formula & symmetry & system & functional & remark & result \\
\hline
gallium phosphide (110)/gallium antimonide (110) heterojunction & - & - & r2SCAN+rVV10 with HSE06 band edges & - & valence offset (film less substrate) -0.693 eV; conduction offset (film less substrate) 0.905 eV \\
NiAs-type aluminium arsenide & - & uniaxial [0001] strain of +2%, laterally clamped & r²SCAN & - & density of states within about 0.2 eV of the Fermi level 0.190 states/eV per atom; mean Fermi velocity 6.385 10⁵ m/s; energy relative to the unstrained cell 3.514 meV/atom; uniaxial stress, positive in tension 2.923 GPa \\
magnesium molybdate (MgMoO₄) & P1̄, no. 2 & - & r²SCAN & - & density 4.68 g/cm³; energy above competing phases 6 meV/atom; cohesive energy 5.60 eV/atom \\
BaSi₄O₉ & P6̄c2, no. 188 & calculated at 300 K & r²SCAN & - & frequency below which heat is carried (50%) 124 cm-1; frequency below which heat is carried (90%) 385 cm-1 \\
MgCd3S4 & P-43m & Mg vacancy & r2SCAN+rVV10 with HSE06 band edges & further charges may be stable & transition level above valence band (+4/+2) 0.06 eV; transition level below conduction band (+4/+2) 2.63 eV; transition level above valence band (-1/-2) 1.49 eV; transition level below conduction band (-1/-2) 1.20 eV \\
Sc0.25Mg0.75Pd3 & Pm-3m & random alloy & r²SCAN & - & formation energy -0.6 eV/atom \\
SrFeAl₄ intermetallic & Pmma, no. 51 & - & r²SCAN & - & states at the Fermi level per eV per atom of its element (Sr 4d) 0.23; states at the Fermi level per eV per atom of its element (Fe 3d) 0.69; states at the Fermi level per eV per atom of its element (Al 3p) 0.18 \\
Sc2RuGaC & P4/mmm & - & r²SCAN & - & field gradient Vzz (C) -2.26 ×10²¹ V/m²; field gradient's asymmetry (C) 0.00 \\